First-principles data

Q: What does HSE06 give for Na2WF6 in P42/mnm?
A: The sizes of the largest moments within atomic spheres (W) is 0.93 μB.

Task: estimate the PET-MAD-S 1.6 (machine-learned potential) result for Ba6Mg6AsP5H6 in P31m.
Answer: volume 21.6 Å³/atom

Q: What does r²SCAN+U give for monoclinic Ba₅V₅O₁₄ in C2/m?
A: The shear modulus is 41.1 GPa, the Young's modulus is 108 GPa, the Poisson ratio is 0.32, the density is 5.53 g/cm³, the hydrostatic bulk modulus is 97.4 GPa and the universal anisotropy index is 0.63.

Task: estimate the r²SCAN+rVV10 result for a film of tantalum(110) on Ga-terminated Ti₂GaC(0001) (211 MAX type).
Answer: work of separation 4.28 J/m², work of adhesion (at most twice the metal's surface energy) 4.28 J/m², contact angle 60 degrees and spacing 2.22 Å